DFT results

At the MACE-MPA-0 (machine-learned potential) level, PtNiCu2Al6 [P3m1, trigonal] shows an average volume per atom of 14.9 Å³/atom.
According to r²SCAN, Ni5Zn2As [I4/mmm, tetragonal] has an ε2^inter(0.5 eV) of 53, an ε2^inter(0.75 eV) of 50, an ε2^inter(1 eV) of 46, an ε2^inter(1.25 eV) of 44, an ε2^inter(1.5 eV) of 34 and an ε2^inter(2 eV) of 17.
At the r²SCAN+rVV10 with HSE06 band edges level, CoPt(001) [P4/mmm]/SrTiO3(100) [Pm-3m] (remark: this method failed a lab check: a barrier's change between two metals on one substrate) shows an electron injection barrier of 0.67 eV and a hole injection barrier of 2.67 eV.
At the r²SCAN level, Mn [Im-3m, cubic] shows an unscreened Drude plasma frequency ħω_p of 5.94 eV, a lowest bulk plasmon energy of 6.31 eV, a solar-weighted absorptance of an optically thick sample of 47 %, a daylight transmission at 10 nm thickness of 44 % and a mean imaginary part of the interband dielectric function from 800 to 2500 nm of 4.6.
According to r²SCAN+rVV10, Ar(100) [Fm-3m] on a NdOBr(001) [P4/nmm] substrate has a work of separation W_sep of 0.0987 J m⁻², a smallest cross-interface atomic separation of 3.91 Å and a dipole potential step across the interface of -0.0626 eV.
At the r²SCAN+rVV10 level, BaRhPdBi2 [P21/m, monoclinic] shows a theoretical density of 10.1 g/cm3.
At the r²SCAN level, a Mg_B-C_N pair in c-BN shows a lowest obtained energy ΔE_min at 2.99 Å defect spacing and charge -2, measured from the closest-pair configuration of -1.81 eV.
At the r²SCAN level, ScFeRhIr [F-43m, cubic] shows a magnetization of 0.91 T and a spin polarization at the Fermi level of -40 %.